DFT results

At the GW (G₀W₀@PBE) level, cubic TiBaO₃ in Pm3̄m, cubic (P = 6 GPa) shows a calculated minimum direct energy gap of 3.163 eV. In experiments on TiBaO3 (Pm-3m) at ambient pressure, the band gap is 3.41 eV (thermal gap from high-temperature equilibrium conductivity (above 600 C), conductivity minimum vs PO2).

At the GGA-PBEsol level, B2 GaRu (lattice parameters set to RuAl values) shows an average nearest-neighbor distance ⟨dNN⟩ of 2.577 Å and a mean Ga-site bond distance (CN = 8) of 2.577 Å.

At the r²SCAN level, β-PtO₂ shows a net magnetic moment μ of 0.00 μ_B/atom.

According to r²SCAN, ordered Ba₀.₅Sr₀.₅Cu in R3m, rhombohedral has an electrical resistivity at 300 K of 25.7 uOhm cm.

According to r²SCAN+rVV10, LaGeI in P4/nmm, tetragonal has a net magnetic moment μ of 0.00 μ_B/atom.

At the r²SCAN+U level, UNiSr₂O₆ in R3̄, rhombohedral shows a crystal density of 6.92 g/cm³ and an E_compound − E_competing phases of 29 meV atom⁻¹.

According to DFT-LDA, zincite (ZnO) (-0.75% biaxial strain parallel to (0001)) has an average electron effective mass of 0.15 mₑ. When unstrained ZnO (P63mc) is measured, the electron mass is 0.28 m_e (density-of-states).

At the GGA-PBE level, FeCsO₂ in Pnma, orthorhombic shows a calculated minimum vertical gap between the valence and conduction bands of 1.85 eV.

At the PBE+U level, NiNa₂SiO₄ in Pc, monoclinic shows a largest local magnetic moment (spin contribution) of 1.800 μ_B.

According to spin-polarised G₀W₀@HSE06, rutile CoF₂ (start: HSE06) has an energy of the lowest unoccupied d state relative to the CBM (G0W0 on HSE06) of 0.82 eV.

According to r²SCAN+U, Mn2V3O8 in R-3 has a maximum on-site magnetic moment of 3.96 μ_B, a μ0M of 0.00 T and a ferromagnetic stabilization energy relative to the lowest competing magnetic order of -10 meV per magnetic atom.

According to GGA-PBE, MoHfN₂ in P6̄m2, hexagonal (remark: doubtful: it includes the strain energy of another functional's geometry) has an E_f of -0.81 eV per atom.

According to PET-OMat, Reuss's bound at 300 K (on a structure that the potential relaxed and DFT didn't), Dy2Ga2As in R-3m has a bulk modulus in the Reuss approximation at 300 K computed with a machine-learned force field of 68 GPa.

According to PET-OMat-S (machine-learned potential), TaNb₄C₂N₃ in P6̄m2, hexagonal has a volume of 11.3 Å^3/atom.

According to GGA-PBEsol, ordered Si₀.₅Ge₀.₅ in P3m1, trigonal has a unit-cell edge length a of 3.920 Å, a lattice constant c of 9.585 Å, a crystal density of 3.933 g/cm³ and an average nearest-neighbor distance ⟨dNN⟩ of 2.380 Å.

At the GGA-PBEsol level, RbN3 in R-3m shows a volume of 23.1 Å^3/atom.